{"compound": "Sc-Hf-Ir-Cu compound ScHfIrCu", "space_group": "F4̄3m", "method": "r2SCAN", "cell volume V (Z = 4) [Å³]": 271.0}
{"compound": "Ca-Mg-Bi compound CaMg₂Bi₂", "space_group": "P3̄m1", "method": "PBEsol", "unit cell volume (Z = 1) [Å³]": 147.4}
{"compound": "Pt-Cu compound PtCu₆", "space_group": "P1̄", "method": "EAM (force field)", "remark": "doubtful: it relaxed to a cell whose proportions differ from the given one's by over 8%", "cell volume (7 atoms) [Å³]": 82.72}
{"compound": "Li3FeIn2O6", "space_group": "C2/m", "method": "r²SCAN+U", "volume of the unit cell [Å³]": 248.4, "number of atoms in the cell": 24}